Calculated properties

Crystal, Space group, Case, Functional, Remark, Result
Cr3TeO8, "P63mc, hexagonal", -, r2SCAN+U, -, Curie temperature 51 K; magnetic ordering temperature in the mean-field approximation 590 K; asymptotic Curie temperature 590 K; total magnon bandwidth W_mag 182 meV; stiffness constant D in the magnon dispersion E = Dq² 23 meV Å²; A_ex 0.55 pJ/m
Na5TlSn3, "P21/c, monoclinic", -, r2SCAN shifted to the HSE06 gap with spin–orbit coupling, -, "static index of refraction (electronic only) 4.26; clamped-ion dielectric permittivity ε(∞) 18.1; 589 nm refractive index 3.62; long-wavelength birefringence 0.354; birefringence (λ = 589 nm) 0.616; E_onset (direct absorption, α = 1/μm) 0.65 eV"
ZnInAlTe3Se, "P1, triclinic", -, r2SCAN with spin–orbit coupling, -, undoped Seebeck coefficient at 900 K -107 μV/K
Cr5N6, P63/mcm, interstitial Mg, r²SCAN, may include the filling of a band, binding energy E_b of one inserted Mg atom 1.69 eV; voltage on addition of one Mg atom 0.85 V
Ni3Pd2AuSe8, "R3m, rhombohedral", -, r²SCAN, -, magnetisation μ_0M 0.054 T; spin polarization of the density of states at the Fermi level 36 %
Ni2Ga2Al, P-3m1, -, r²SCAN, -, shear modulus G 83.0 GPa; E 209 GPa; Poisson's coefficient ν 0.26; density 6.98 g/cm^3; modulus of hydrostatic compression 144 GPa; universal anisotropy index (5G_V/G_R + K_V/K_R − 6) 0.19
RbPbAsO4, "P21/m, monoclinic", -, r²SCAN, -, formation enthalpy -1.62 eV atom⁻¹
TlFeP3O9, "P1, triclinic", -, HSE06, -, maximum absolute site-projected moment within Fe spheres 3.51 μB
BeAl2SiN4, "Pmn21, orthorhombic", -, r²SCAN, -, total magnetic moment per atom 0.00 μB per atom
VMnCo4Si2, "R-3m, rhombohedral", -, r²SCAN, -, bare intraband plasma frequency ħω_p 2.34 eV; smallest principal Drude plasma energy ħω_p 2.17 eV; position of the lowest plasmon resonance 21.13 eV; opaque-surface solar absorptance α_sol 49 %; VLT (10 nm film) 22 %; bandwidth of hyperbolic dispersion 0.00 eV
film of Pd on H-terminated diamond(110), -, -, r²SCAN, -, interface energy per unit area 0.52 J/m²
Ca2MgAsN, P4/mmm, -, r²SCAN, -, density 3.353 g/cm^3; mean nearest-neighbour distance 2.428 Å; a-axis lattice constant 4.790 Å; unit-cell edge length c 4.173 Å; mean distance d_avg of the 12 nearest atoms from the As site 3.247 Å
Sr2Np2N5, "Ima2, orthorhombic", -, r²SCAN, -, m_e* 8.50 m_e
double perovskite Sr2CaMoO6, -, "Tm_Ca defect, in the growth that favours it most", r2SCAN with HSE06 band edges, "further charges may be stable; Its formation energy is below zero at every Fermi level, so either the crystal takes up this defect in bulk, or a competing phase that would limit it isn't listed", E_form at the VBM (q = +1) -3.51 eV; E_form at the VBM (q = 0) -0.33 eV
In16.1O58.1Ga16.1Zn9.7 glass, -, -, r2SCAN+rVV10, a learned potential made the glass; this method failed its lab check; its conductivities tend to be low, diffuson thermal conductivity (Allen-Feldman) at 300 K 0.775 W/mK; thermal diffusivity a (T = 300 K) 0.303 mm²/s
Cu2Si2PBi3, "C2, monoclinic", -, HSE06, doubtful: it includes the strain energy of another functional's geometry, formation enthalpy 0.18 eV atom⁻¹